Compound & Symmetry & Theory & Result \\
\hline
LaFe2Ge2 & I4/mmm & GAM & cell volume V 170.7 Å³; number of formula units Z 2; volume per atom 17.07 Å³ \\
LiPd$_{2}$Sn & Fm$\bar{3}$m & HSE06 & cell volume V 249.0 Å³; number of atoms in the cell 16 \\
HfZrMo$_{2}$O$_{10}$ & P$\bar{1}$ & r²SCAN & cell volume V (14 atoms) 228.8 Å³ \\
CaZnAl & Imma & SCAN+rVV10 & cell volume V (12 atoms) 239.3 Å³ \\
BaMgIn$_{3}$ & I$\bar{4}$m2 & r²SCAN+D3(BJ) & cell volume V (Z = 2) 289.1 Å³ \\
wurtzite zinc(II) oxide & P6$_{3}$mc & HSE06 & cell volume V 47.76 Å³; number of atoms in the cell 4; volume per atom 11.94 Å³ \\
WC-type tantalum monocarbide & - & r²SCAN & cell volume V 23.12 Å³; number of formula units Z 1; volume per atom 11.56 Å³ \\
cobalt phosphosulphide & P2$_{1}$/c & LDA & cell volume V (12 atoms) 154.0 Å³ \\
iodine(III) fluoride & Pnma & r²SCAN+rVV10 & cell volume V 275.8 Å³; number of formula units Z 4; volume per atom 17.24 Å³ \\
InGaSbAs & Pna2$_{1}$ & HSE06 & cell volume V 455.7 Å³; number of formula units Z 4 \\
Al(OH)F2 & C2/m & r²SCAN & cell volume V 435.2 Å³; number of formula units Z 8 \\
AgIn6Ga2 & C2/m & r²SCAN & cell volume V (Z = 2) 431.6 Å³ \\
tin(IV) sulfide & I$\bar{4}$2d & r²SCAN+rVV10 & cell volume V 324.0 Å³; number of formula units Z 4 \\
Ti$_{2}$Ru$_{2}$CoCuAl$_{2}$ & P$\bar{4}$m2 & PET-OMat-S (machine-learned potential) & cell volume V (Z = 1) 108.4 Å³; volume per atom 13.55 Å³ \\
In$_{2}$PAs & C2 & GFN1-xTB (tight binding) & cell volume V 654.4 Å³; number of formula units Z 6 \\
tungsten sulfide selenide & Pm & r²SCAN+rVV10 & cell volume V (12 atoms) 237.1 Å³ \\